Calculated properties

We ran DFT (r2SCAN) on LiSiB (space group P-6m2, hexagonal) and found that its total spin moment is 0.00 μB/formula unit.
When willemite (zinc silicate) is calculated with hybrid DFT (HSE06), the total spin moment is 0.00 μB/formula unit.
We ran DFT (r2SCAN) on K8Ba7Nb8TeS32 (space group P1, triclinic) and found that its total spin moment is 0.00 μB/formula unit.
When Ca2V3O8 (space group C2/m, monoclinic) is calculated with DFT (r2SCAN) (remark: the magnetic order is undecided), the total spin moment is 3.00 μB/formula unit.
When Sc3CO2 (space group C2/m, monoclinic) is calculated with DFT (r2SCAN), the total spin moment is 0.00 μB/formula unit.
When Hf6InN (space group R-3) is calculated with DFT (r2SCAN), the total spin moment is 0.00 μB/formula unit.
When L10 NiFe is calculated with r2SCAN+SOC, the total spin moment is 3.53 μB/formula unit.
When TiAl2Ge (space group Cmcm, orthorhombic) is calculated with DFT (r2SCAN), the total spin moment is 0.00 μB/formula unit.
We ran DFT (PBEsol) on Sr3Ge2As4 (space group P-1) and found that its total spin moment is 0.00 μB/formula unit.
When Sc6Al2C (space group Fm-3m, cubic) is calculated with DFT (r2SCAN), the total spin moment is 0.00 μB/formula unit.
When AgMgGe22O46 (space group P-1, triclinic) is calculated with r2SCANh (remark: the magnetic order is undecided), the total spin moment is 1.00 μB/formula unit.
When Zr3CCl8 (space group Fmmm, orthorhombic) is calculated with DFT (r2SCAN), the total spin moment is 0.00 μB/formula unit.